Simulation summary

Ti3PtN (I4/mcm) / r²SCAN / elastic tensor component C11 311 GPa / elastic tensor component C12 154 GPa / elastic tensor component C13 150 GPa / elastic tensor component C33 381 GPa / elastic tensor component C44 81.6 GPa / elastic tensor component C66 138 GPa
strontium gold bismuth antimonide (Sr₄AuBi₂Sb₂) (C2/m) / r²SCAN+rVV10 / elastic tensor component C44 15.7 GPa / elastic tensor component C55 19.9 GPa / elastic tensor component C66 7.1 GPa / elastic tensor component C15 5.4 GPa / elastic tensor component C25 -3.7 GPa / elastic tensor component C35 -0.2 GPa
strontium gallium germanide (Sr₂GaGe₃) (Cm) / r²SCAN / elastic tensor component C11 102 GPa / elastic tensor component C12 11.2 GPa / elastic tensor component C13 29.8 GPa / elastic tensor component C22 118 GPa / elastic tensor component C23 41.2 GPa / elastic tensor component C33 84.1 GPa
CuYBaTeS₂ (Cmcm) / r²SCAN+rVV10 (remark: elastically unstable) / elastic tensor component C44 -20.5 GPa / elastic tensor component C55 27.8 GPa / elastic tensor component C66 38.1 GPa
Sr-Pd-Ga compound SrPd₂Ga₂ (I4/mmm) / r²SCAN / elastic tensor component C11 109 GPa / elastic tensor component C12 60.1 GPa / elastic tensor component C13 72.2 GPa / elastic tensor component C33 102 GPa / elastic tensor component C44 30.1 GPa / elastic tensor component C66 7.4 GPa
Ir-Ga compound Ir₃Ga₄ (R3̄m) / r²SCAN / elastic tensor component C11 311 GPa / elastic tensor component C12 157 GPa / elastic tensor component C13 145 GPa / elastic tensor component C33 296 GPa / elastic tensor component C44 43.6 GPa / elastic tensor component C14 -1.6 GPa
palladium aluminum antimonide (Pd₉Al₂Sb) (P4/mmm) / r²SCAN / elastic tensor component C11 216 GPa / elastic tensor component C12 155 GPa / elastic tensor component C13 156 GPa / elastic tensor component C33 214 GPa / elastic tensor component C44 79.5 GPa / elastic tensor component C66 79.8 GPa
Cr-Fe-Ni compound Cr₂FeNi₉ (P4/mmm) / r²SCAN / elastic tensor component C11 280 GPa / elastic tensor component C12 149 GPa / elastic tensor component C13 155 GPa / elastic tensor component C33 288 GPa / elastic tensor component C44 147 GPa / elastic tensor component C66 143 GPa